First-principles data

With PBE+D3(BJ), we obtain for BiSbTe4 (P-6m2, #187) a conventional cell volume of 185.1 Å³ and a number of atoms in the cell of 6.
Calculations on ordered Sc0.5Al0.5N (I41/amd, #141) with GGA-PBEsol yield a conventional cell volume of 158.0 Å³ and a number of atoms in the cell of 16.